monoclinic TaHg2BiO3F3 (No. 7)
functional: r²SCAN+rVV10
unit-cell volume: 302.8 Å³
number of atoms in the cell: 20
volume per atom: 15.14 Å³

tetragonal Pd2USi2 (No. 139)
functional: DFT-r2SCAN
volume of the unit cell: 172.1 Å³
number of formula units Z: 2
volume per atom: 17.21 Å³

tetragonal Ga3AlIn4Sb8 (No. 119)
functional: DFT-PBEsol
cell volume V: 1012 Å³
number of atoms in the cell: 32
volume per atom: 31.62 Å³

cristobalite-like GeSe2 (No. 122)
functional: r²SCAN+rVV10
unit cell volume (12 atoms): 323.6 Å³

monoclinic ordered NiTe0.25S0.75 (No. 6)
functional: rVV10
cell volume: 143.7 Å³
number of atoms in the cell: 8
volume per atom: 17.97 Å³

monoclinic Al2Y4O9 (No. 14)
functional: DFT-r2SCAN
unit cell volume (60 atoms): 814.8 Å³
volume per atom: 13.58 Å³

Co4Ni2Rh3 (C2/m)
functional: DFT-r2SCAN
cell volume V: 215.5 Å³
number of formula units Z: 2

trigonal CdLiKO2 (No. 156)
functional: vdW-DF-cx
cell volume V: 73.69 Å³
number of atoms in the cell: 5

SrAuZn2Sn (Imm2)
functional: DFT (LDA)
unit cell volume: 211.0 Å³
number of atoms in the cell: 10
volume per atom: 21.10 Å³

WO3 (P21/c)
functional: PET-MAD-S 1.6 (machine-learned potential)
unit cell volume: 212.7 Å³
number of atoms in the cell: 16

orthorhombic Zr2NbGeO8 (No. 25)
functional: SevenNet-0 (machine-learned potential)
volume of the unit cell (12 atoms): 139.0 Å³
volume per atom: 11.58 Å³

hexagonal AlV2N (No. 194)
functional: DFT-r2SCAN
conventional cell volume (Z = 2): 93.36 Å³

cubic Cd4Se3S (No. 215)
functional: Stillinger-Weber (force field)
cell volume V: 215.6 Å³
number of formula units Z: 1

MnPt6Ni5 (P4/mmm)
functional: DFT-PBE
unit cell volume (Z = 1): 163.7 Å³

GdAu2Si2 (I4/mmm)
functional: DFT-r2SCAN
unit cell volume (Z = 2): 185.5 Å³

monoclinic Ga3Ru7 (No. 12)
functional: r²SCAN+rVV10
unit cell volume: 272.2 Å³
number of formula units Z: 2